Computed values

Task: estimate the SCAN0 result for LaAlTe2 in Pm (-2.4% uniaxial strain along [001]).
Answer: computed band gap 1.50 eV

Task: estimate the GGA-PBEsol result for LaNiP2Sc(10-10) in P6_3mc, no. 186 (3.5 Å thick) (remark: doubtful: the gap is so narrow that the bands may be crossed or inverted).
Answer: computed band gap 0.14 eV